Computed values

Task: estimate the r2SCAN result for Ag3PO4 (silver orthophosphate) (R3c, no. 161).
Answer: largest clamped film e31f 0.76 C/m² and largest harvesting figure 4.5 GPa

Task: estimate the r2SCAN+rVV10 with HSE06 band edges result for La2O3 (110) [Ia-3] contacted by Mg (10-11) [P6_3/mmc] (remark: this method failed a lab check: a barrier's change between two metals on one substrate).
Answer: electron barrier 1.21 eV and hole barrier 3.70 eV

Q: What does r2SCAN+SOC give for holes in HgCd4Se5 (R3m) (remark: The undoped crystal's own electrons and holes change the coefficient by 10 μV/K or more up to 10¹⁸ per cm³ at 600 K and up to 10¹⁹ at 900 K, and the second set's often at heavier doping and lower temperature too. Those values, of which some even have their sign reversed, hang on the gap, and on giving electrons and holes the same relaxation time. r2SCAN usually makes a gap too narrow. HSE06 gives these bands a gap of 0.86 eV)?
A: The Seebeck coefficient at 900 K (doping 1e+18 per cm³) is -182 μV/K, the Seebeck coefficient at 900 K (doping 1e+19 per cm³) is 297 μV/K, the Seebeck coefficient at 900 K (doping 1e+20 per cm³) is 247 μV/K and the Seebeck coefficient at 900 K (doping 1e+21 per cm³) is 112 μV/K.

Task: estimate the r2SCAN result for Zn2Ga3 (P-3m1, no. 164).
Answer: colour CIELAB (L*) 94, colour CIELAB (a*) 1, colour CIELAB (b*) 1 and colour CIELAB (C*) 1

Task: estimate the r2SCAN+SOC result for Sr2Cu2TeSeF2 (P4mm, no. 99).
Answer: valence spin splitting 0.00 meV, valence spin splitting coefficient α 0.05 eV Å and conduction spin splitting 0.00 meV

Q: What does r2SCAN give for Ni2Al9 (P21/c) (remark: metallic, and in good metals electrons carry most of the heat)?
A: The bulk over shear modulus is 1.85, the longitudinal sound speed is 7.26 km/s, the transverse sound speed is 4.07 km/s, the mean sound speed is 4.53 km/s, the Debye temperature is 548 K and the minimum lattice thermal conductivity is 1.4 W/(m K).

Task: estimate the r2SCAN result for Li7Sb (P-6m2, no. 187) (constrained to the Mg7Sb lattice).
Answer: mean distance to the nearest neighbour 3.079 Å and mean distance from the Li site to its 12 nearest neighbours 3.177 Å

Task: estimate the r2SCAN+rVV10+SOC result for Mg3ZnSe4 (I-42m, no. 121).
Answer: formation energy -1.28 eV/atom